[r2SCAN meta-GGA] Mg6GeO8 [Fm-3m]: DOS effective mass md* of the conduction band = 0.38 m0, NC (300 K) = 5.8e+18 per cm³, energy distance from the lowest conduction band to the next = 2.98 eV, hole effective mass mp* = 3.3 m0, density-of-states mass md* for holes = 12 m0, effective density of states for holes at room temperature = 1.1e+21 per cm³
[r2SCAN meta-GGA] Ag2TeSeS2 [Cc]: DOS effective mass md* of the conduction band = 0.78 m0, NC (300 K) = 1.7e+19 per cm³, energy distance from the lowest conduction band to the next = 0.21 eV, hole effective mass mp* = 1.3 m0, density-of-states mass md* for holes = 1.6 m0, effective density of states for holes at room temperature = 4.9e+19 per cm³
[r²SCAN+rVV10] CsNaSnBr6 [P312]: DOS effective mass md* of the conduction band = 1.2 m0, NC (300 K) = 3.3e+19 per cm³, energy distance from the lowest conduction band to the next = 3.35 eV, hole effective mass mp* = 17 m0, density-of-states mass md* for holes = 21 m0, effective density of states for holes at room temperature = 2.5e+21 per cm³
[r2SCAN meta-GGA] Rb3K2AtO6 [C2/m]: DOS effective mass md* of the conduction band = 0.72 m0, NC (300 K) = 1.5e+19 per cm³, energy distance from the lowest conduction band to the next = 3.45 eV, hole effective mass mp* = 9.8 m0, density-of-states mass md* for holes = 22 m0, effective density of states for holes at room temperature = 2.6e+21 per cm³
[r²SCAN+rVV10] Cd(PF6)Cl [P1]: DOS effective mass md* of the conduction band = 0.62 m0, NC (300 K) = 1.2e+19 per cm³, energy distance from the lowest conduction band to the next = 4.13 eV, hole effective mass mp* = 13 m0, density-of-states mass md* for holes = 19 m0, effective density of states for holes at room temperature = 2.1e+21 per cm³
[r2SCAN meta-GGA] Bi3AlO6 [Cmc21]: DOS effective mass md* of the conduction band = 1.3 m0, NC (300 K) = 3.9e+19 per cm³, energy distance from the lowest conduction band to the next = 0.00 eV, hole effective mass mp* = 2.5 m0, density-of-states mass md* for holes = 3.6 m0, effective density of states for holes at room temperature = 1.7e+20 per cm³
[r2SCAN meta-GGA] K2CuMnS4 [Fddd]: DOS effective mass md* of the conduction band = 1.2 m0, NC (300 K) = 3.3e+19 per cm³, energy offset of the next same-spin conduction band = 0.00 eV, ΔE from CBM to opposite-spin CBM = 1.00 eV, hole effective mass mp* = 1.4 m0, density-of-states mass md* for holes = 3.0 m0
[r²SCAN+U] Ba2Co3F10 [C2/m]: DOS effective mass md* of the conduction band = 26 m0, NC (300 K) = 3.4e+21 per cm³, energy offset of the next same-spin conduction band = 0.01 eV, density-of-states mass md* for holes = 14 m0, effective density of states for holes at room temperature = 1.4e+21 per cm³, ΔE to next VB (same spin) = 0.07 eV
[r2SCAN meta-GGA] Au3SnP7 [P2_1/m]: DOS effective mass md* of the conduction band = 0.66 m0, NC (300 K) = 1.4e+19 per cm³, energy distance from the lowest conduction band to the next = 0.42 eV, hole effective mass mp* = 0.40 m0, density-of-states mass md* for holes = 0.80 m0, effective density of states for holes at room temperature = 1.8e+19 per cm³
[r²SCAN+U] CaMnTi2O6 [P42mc]: DOS effective mass md* of the conduction band = 1.4 m0, NC (300 K) = 4.1e+19 per cm³, energy offset of the next same-spin conduction band = 0.05 eV, hole effective mass mp* = 3.9 m0, density-of-states mass md* for holes = 4.1 m0, effective density of states for holes at room temperature = 2.1e+20 per cm³
[r²SCAN+U] BaCo(SO4)2 [P-1]: DOS effective mass md* of the conduction band = 23 m0, NC (300 K) = 2.8e+21 per cm³, energy offset of the next same-spin conduction band = 0.95 eV, hole effective mass mp* = 38 m0, density-of-states mass md* for holes = 19 m0, effective density of states for holes at room temperature = 2.1e+21 per cm³
[r²SCAN+rVV10] K3DyY2Se6 [C2/m]: DOS effective mass md* of the conduction band = 1.4 m0, NC (300 K) = 4.1e+19 per cm³, energy distance from the lowest conduction band to the next = 0.37 eV, hole effective mass mp* = 0.71 m0, density-of-states mass md* for holes = 1.4 m0, effective density of states for holes at room temperature = 4.1e+19 per cm³
[r²SCAN+rVV10] Sb2SeS2 [R-3m]: DOS effective mass md* of the conduction band = 0.40 m0, NC (300 K) = 6.3e+18 per cm³, energy distance from the lowest conduction band to the next = 0.74 eV, hole effective mass mp* = 0.57 m0, density-of-states mass md* for holes = 1.8 m0, effective density of states for holes at room temperature = 5.8e+19 per cm³
[r2SCAN meta-GGA] Ba2NbF8 [Cm]: DOS effective mass md* of the conduction band = 16 m0, NC (300 K) = 1.5e+21 per cm³, energy offset of the next same-spin conduction band = 0.46 eV, density-of-states mass md* for holes = 21 m0, effective density of states for holes at room temperature = 2.5e+21 per cm³
[r2SCAN meta-GGA] Eu3GdV4O16 [C222]: DOS effective mass md* of the conduction band = 14 m0, NC (300 K) = 1.3e+21 per cm³, energy offset of the next same-spin conduction band = 0.00 eV, ΔE from CBM to opposite-spin CBM = 2.60 eV, hole effective mass mp* = 12 m0, density-of-states mass md* for holes = 9.6 m0
[r2SCAN meta-GGA] CeHgSbO [P4/nmm]: DOS effective mass md* of the conduction band = 0.83 m0, NC (300 K) = 1.9e+19 per cm³, energy offset of the next same-spin conduction band = 0.00 eV, ΔE from CBM to opposite-spin CBM = 0.08 eV, hole effective mass mp* = 1.4 m0, density-of-states mass md* for holes = 1.7 m0
[r²SCAN+rVV10] C11H16N2O4S [P2_1]: DOS effective mass md* of the conduction band = 13 m0, NC (300 K) = 1.2e+21 per cm³, energy distance from the lowest conduction band to the next = 0.00 eV, hole effective mass mp* = 6.8 m0, density-of-states mass md* for holes = 6.3 m0, effective density of states for holes at room temperature = 4e+20 per cm³
[r²SCAN+rVV10] KLiWS4 [P21/m]: DOS effective mass md* of the conduction band = 1.5 m0, NC (300 K) = 4.7e+19 per cm³, energy distance from the lowest conduction band to the next = 0.26 eV, hole effective mass mp* = 1.4 m0, density-of-states mass md* for holes = 2.0 m0, effective density of states for holes at room temperature = 7.1e+19 per cm³
[r²SCAN+rVV10] CsHgRuBr6 [C2]: DOS effective mass md* of the conduction band = 10 m0, NC (300 K) = 8.3e+20 per cm³, energy offset of the next same-spin conduction band = 1.31 eV, ΔE from CBM to opposite-spin CBM = 1.26 eV, hole effective mass mp* = 5.4 m0, density-of-states mass md* for holes = 4.0 m0
[r²SCAN+rVV10] KNaNbCl6 [P-31c]: DOS effective mass md* of the conduction band = 3.3 m0, NC (300 K) = 1.5e+20 per cm³, energy offset of the next same-spin conduction band = 0.00 eV, ΔE from CBM to opposite-spin CBM = 0.45 eV, hole effective mass mp* = 6.8 m0, density-of-states mass md* for holes = 3.4 m0
[r2SCAN meta-GGA] scandium tellurite [Pnma]: DOS effective mass md* of the conduction band = 2.4 m0, NC (300 K) = 9.3e+19 per cm³, energy distance from the lowest conduction band to the next = 0.00 eV, hole effective mass mp* = 3.3 m0, density-of-states mass md* for holes = 6.6 m0, effective density of states for holes at room temperature = 4.2e+20 per cm³
[r²SCAN+rVV10] Cs3HTe [Pm-3m]: DOS effective mass md* of the conduction band = 0.77 m0, NC (300 K) = 1.7e+19 per cm³, energy distance from the lowest conduction band to the next = 0.00 eV, hole effective mass mp* = 0.95 m0, density-of-states mass md* for holes = 1.3 m0, effective density of states for holes at room temperature = 3.8e+19 per cm³
[r²SCAN+rVV10] Sr2ScBi2 [Ibam]: DOS effective mass md* of the conduction band = 0.43 m0, NC (300 K) = 7.2e+18 per cm³, energy offset of the next same-spin conduction band = 0.05 eV, hole effective mass mp* = 2.7 m0, density-of-states mass md* for holes = 4.8 m0, effective density of states for holes at room temperature = 2.7e+20 per cm³
[r²SCAN+rVV10] K2PbI2F2 [I4/mmm]: DOS effective mass md* of the conduction band = 1.1 m0, NC (300 K) = 3.1e+19 per cm³, energy distance from the lowest conduction band to the next = 0.06 eV, hole effective mass mp* = 1.3 m0, density-of-states mass md* for holes = 2.4 m0, effective density of states for holes at room temperature = 9.2e+19 per cm³